Computed values

* α-RuBr3, bands: r2scan, kelvin: 600: r2SCAN+DMFT on the frontier bands at 600 K, paramagnetic paramagnetic-state persistent on-site moment (one Cartesian component) from dynamical mean-field theory on the frontier bands 1 μB